Computed values

Within r²SCAN, a Li interstitial defect (Li_i) in copper manganese arsenide (MnCuAs) (Pnma) is found to have a relaxation volume of one Li interstitial of 17.7 Å³ and a net spin moment change of the simulation cell after inserting one lithium atom of 1 Bohr magnetons.